YVF$_6$ in Fm$\bar{3}$m, No. 225; r2SCAN+U shifted to the HSE06 gap; E$_{onset}$ (direct absorption, α = 10/μm) 7.59 eV; α at 589 nm (direct transitions only) 0.00 per μm; theoretical maximum power conversion efficiency of a 0.5 μm thick solar cell from direct absorption 0.3 %
Li$_6$ZnF$_8$ in Fm$\bar{3}$m, No. 225; r2SCAN shifted to the HSE06 gap; E$_{onset}$ (direct absorption, α = 10/μm) 10.34 eV; α at 589 nm (direct transitions only) 0.00 per μm; theoretical maximum power conversion efficiency of a 0.5 μm thick solar cell from direct absorption 0.0 %
Fr$_2$RbAsCl$_6$ in Fm$\bar{3}$m, No. 225; r2SCAN+rVV10 shifted to the HSE06 gap; E$_{onset}$ (direct absorption, α = 10/μm) 4.44 eV; α at 589 nm (direct transitions only) 0.00 per μm; theoretical maximum power conversion efficiency of a 0.5 μm thick solar cell from direct absorption 0.0 %
Rb$_2$LiScCl$_6$ in Fm$\bar{3}$m, No. 225; r2SCAN+rVV10 shifted to the HSE06 gap; E$_{onset}$ (direct absorption, α = 10/μm) 5.72 eV; α at 589 nm (direct transitions only) 0.00 per μm; theoretical maximum power conversion efficiency of a 0.5 μm thick solar cell from direct absorption 0.0 %
Rb2CdGeCl6 in Fm-3m; r2SCAN+rVV10 shifted to the HSE06 gap; E$_{onset}$ (direct absorption, α = 10/μm) 3.52 eV; α at 589 nm (direct transitions only) 0.00 per μm; theoretical maximum power conversion efficiency of a 0.5 μm thick solar cell from direct absorption 0.8 %
Na6VI8 in Fm-3m; r2SCAN+U+rVV10 shifted to the HSE06 gap; E$_{onset}$ (direct absorption, α = 10/μm) 4.98 eV; α at 589 nm (direct transitions only) 0.00 per μm; theoretical maximum power conversion efficiency of a 0.5 μm thick solar cell from direct absorption 0.0 %
Na$_3$LiU$_2$Te$_6$ in C2/m, No. 12; r2SCAN+rVV10 shifted to the HSE06 gap; E$_{onset}$ (direct absorption, α = 10/μm) 1.58 eV; theoretical maximum power conversion efficiency of a 0.5 μm thick solar cell from direct absorption 29.5 %
K3Sr(PO4)2 in C2/m; r2SCAN shifted to the HSE06 gap; E$_{onset}$ (direct absorption, α = 10/μm) 1.93 eV
RaPb3Br8 in Pm-3m; r2SCAN shifted to the HSE06 gap+SOC; E$_{onset}$ (direct absorption, α = 10/μm) 3.57 eV; α at 589 nm (direct transitions only) 0.00 per μm; theoretical maximum power conversion efficiency of a 0.5 μm thick solar cell from direct absorption 3.3 %
Rb$_2$MgVF$_6$ in Fm$\bar{3}$m, No. 225; r2SCAN+U shifted to the HSE06 gap; E$_{onset}$ (direct absorption, α = 10/μm) 9.59 eV; α at 589 nm (direct transitions only) 0.00 per μm; theoretical maximum power conversion efficiency of a 0.5 μm thick solar cell from direct absorption 0.0 %
Na$_2$Li$_2$IrO$_4$ in C2/m, No. 12; r2SCAN shifted to the HSE06 gap; E$_{onset}$ (direct absorption, α = 10/μm) 1.61 eV; theoretical maximum power conversion efficiency of a 0.5 μm thick solar cell from direct absorption 23.4 %
Rb$_3$HTe in Pm$\bar{3}$m, No. 221; r2SCAN+rVV10 shifted to the HSE06 gap; E$_{onset}$ (direct absorption, α = 10/μm) 3.81 eV; α at 589 nm (direct transitions only) 0.00 per μm; theoretical maximum power conversion efficiency of a 0.5 μm thick solar cell from direct absorption 1.0 %
ScMoF6 in Fm-3m; r2SCAN+U shifted to the HSE06 gap; E$_{onset}$ (direct absorption, α = 10/μm) 4.49 eV; α at 589 nm (direct transitions only) 0.00 per μm; theoretical maximum power conversion efficiency of a 0.5 μm thick solar cell from direct absorption 0.0 %
Fr2LiPuI6 in Fm-3m; r2SCAN+rVV10 shifted to the HSE06 gap; E$_{onset}$ (direct absorption, α = 10/μm) 5.19 eV; α at 589 nm (direct transitions only) 0.00 per μm; theoretical maximum power conversion efficiency of a 0.5 μm thick solar cell from direct absorption 1.0 %
C24H14 in P21/c; r2SCAN+rVV10 shifted to the HSE06 gap; E$_{onset}$ (direct absorption, α = 10/μm) 1.37 eV; α at 589 nm (direct transitions only) 21 per μm; theoretical maximum power conversion efficiency of a 0.5 μm thick solar cell from direct absorption 24.0 %
Cs$_2$PbCdBr$_6$ in Fm$\bar{3}$m, No. 225; r2SCAN+rVV10 shifted to the HSE06 gap; E$_{onset}$ (direct absorption, α = 10/μm) 3.49 eV; α at 589 nm (direct transitions only) 0.00 per μm; theoretical maximum power conversion efficiency of a 0.5 μm thick solar cell from direct absorption 0.9 %
Cm$_2$Tc$_2$O$_7$ in Fd$\bar{3}$m, No. 227; r2SCAN shifted to the HSE06 gap; E$_{onset}$ (direct absorption, α = 10/μm) 3.22 eV; α at 589 nm (direct transitions only) 0.00 per μm; theoretical maximum power conversion efficiency of a 0.5 μm thick solar cell from direct absorption 4.4 %
Cs2RbCmF6 in Fm-3m; r2SCAN shifted to the HSE06 gap; E$_{onset}$ (direct absorption, α = 10/μm) 7.79 eV; α at 589 nm (direct transitions only) 0.00 per μm; theoretical maximum power conversion efficiency of a 0.5 μm thick solar cell from direct absorption 0.0 %
KMgH3 in Pm-3m; r2SCAN shifted to the HSE06 gap; E$_{onset}$ (direct absorption, α = 10/μm) 6.27 eV; α at 589 nm (direct transitions only) 0.00 per μm; theoretical maximum power conversion efficiency of a 0.5 μm thick solar cell from direct absorption 0.0 %
Ra$_2$LaPaO$_6$ in Fm$\bar{3}$m, No. 225; r2SCAN shifted to the HSE06 gap+SOC; E$_{onset}$ (direct absorption, α = 10/μm) 6.21 eV; α at 589 nm (direct transitions only) 0.00 per μm; theoretical maximum power conversion efficiency of a 0.5 μm thick solar cell from direct absorption 0.0 %